Ni6Pt12Cu (R-3)
functional: DFT (r2SCAN)
magnetic moment: 8.76 μB per formula unit

FeNiO3 (R-3)
functional: PBEsol+SOC
magnetic moment: 1.50 μB per formula unit

Li3Ni2CoO6 (lithium nickel cobalt oxide) (C2/m, No. 12)
functional: r2SCAN+U
magnetic moment: 0.00 μB per formula unit

Bi1 Cl1 Mn1 S2 (Pnma, No. 62)
functional: DFT (LDA)
remark: not the ground state
magnetic moment: 5.0 μB per formula unit

Mg-V-Al compound Mg3V2Al18 (Fd-3m, No. 227)
functional: DFT (r2SCAN)
magnetic moment: 0.00 μB per formula unit

Br1 Pr3 S8 Si2 (C2/c, No. 15)
functional: DFT (r2SCAN)
remark: 4f moments left out
magnetic moment: 0.00 μB per formula unit

Li-Ba-Ag compound Li5Ba3Ag2 (P4/mbm, No. 127)
functional: DFT (r2SCAN)
magnetic moment: 0.00 μB per formula unit

Sr-Pd-Ag compound SrPd2Ag3 (Amm2, No. 38)
functional: DFT (r2SCAN)
magnetic moment: 0.00 μB per formula unit

Ca-Ni-Zn compound CaNi8Zn15 (Cm, No. 8)
functional: DFT (r2SCAN)
magnetic moment: 0.00 μB per formula unit

C2 Hg1 N2 Pt1 (Amm2, No. 38)
functional: r2SCAN+rVV10
magnetic moment: 0.00 μB per formula unit

LaVI6 (lanthanum vanadium iodide) (R3, No. 146)
functional: r2SCAN+rVV10
magnetic moment: 2.0 μB per formula unit

Heusler Pd2ZrAl
functional: DFT (r2SCAN)
magnetic moment: 0.00 μB per formula unit

KScSe2 (potassium scandium selenide) (R-3m, No. 166)
functional: DFT (r2SCAN)
magnetic moment: 0.00 μB per formula unit

mercury tungstate (HgWO4) (Pbcn, No. 60)
functional: r2SCAN+rVV10
magnetic moment: 0.00 μB per formula unit

Br2 I4 Zr3 (P31m, No. 157)
functional: DFT (r2SCAN)
magnetic moment: 0.00 μB per formula unit

YSc3Mg12 (P4/mmm)
functional: DFT (r2SCAN)
magnetic moment: 0.00 μB per formula unit